With PET-OMat-S (machine-learned potential), we obtain for hexagonal AlPdMg$_{2}$ in #194 a softest optical mode frequency at q = 0 (negative if unstable) of 84.39 cm-1.
With PBEsol, we obtain for orthorhombic Pt$_{3}$Ni in #47 a softest optical mode frequency at q = 0 (negative if unstable) of 75.38 cm-1.
Calculations on tetragonal Mg$_{5}$S$_{3}$Te$_{2}$ in #119 with PBEsol yield a softest optical mode frequency at q = 0 (negative if unstable) of 37.22 cm-1, a relative permittivity ε$_{r}$ (electronic contribution, averaged over directions) of 4.931, a polarization-averaged long-wavelength refractive index of 2.221 and a signed birefringence (n$_{ε}$ − n$_{ω}$) of 0.002.
Calculations on hexagonal Zn$_{2}$Ti$_{6}$As in #189 with PET-OMAD-S (machine-learned potential) yield a softest optical mode frequency at q = 0 (negative if unstable) of 114.1 cm-1.
Calculations on Sc2YAlN4 in P4mm (on the lattice of Sc2InAlN4) with r²SCAN yield a softest optical mode frequency at q = 0 (negative if unstable) of -183.8 cm-1.
Calculations on orthorhombic PdPtTa$_{2}$ in #65 (+1% biaxial strain in the (001) plane) with optB88-vdW yield a softest optical mode frequency at q = 0 (negative if unstable) of 59.55 cm-1.
With rVV10, we obtain for trigonal SnZrSSe$_{3}$ in #156 (at 0.5 GPa) a softest optical mode frequency at q = 0 (negative if unstable) of 24.64 cm-1.
With SevenNet-l3i5 (machine-learned potential), we obtain for tetragonal BeCd$_{4}$S$_{5}$ in #119 a softest optical mode frequency at q = 0 (negative if unstable) of 37.17 cm-1.